First-principles data

Within r2SCAN, MgPbAsO4F [C2/c, no. 15] is found to have a cell volume V of 424.7 Å³ and a number of formula units Z of 4.

Within MACE-MPA-0 (machine-learned potential), Co3Zr3Ge2Si [P-6, no. 174] is found to have a volume of the conventional unit cell (9 atoms) of 138.8 Å³ and a volume per atom of 15.43 Å³.

Within r2SCAN, Ba2Zn5Ge [Cmcm] is found to have a unit cell volume of 753.6 Å³ and a number of formula units Z of 4.

Within PBEsol, ScH2Cl [P6/mmm, no. 191] is found to have a volume of the unit cell of 51.93 Å³ and a number of formula units Z of 1.